* SrCr3(P2O7)2 [P21/c]: r2SCAN+U net magnetization 0.00 μ_B/atom
* Bi2MgNiO6 [P21/c]: r2SCAN+U bulk resistivity times mean free path along the axis where the product is largest 670 ×10⁻¹⁶ Ω m²